Calculated properties

PET-OMat-S (machine-learned potential) gives Ag₇In (Fm3̄m, #225) a B_0 of 84 GPa.

r2SCAN meta-GGA gives Ti₃Zn₂Sn (Cmmm, #65) a B_0 of 110 GPa.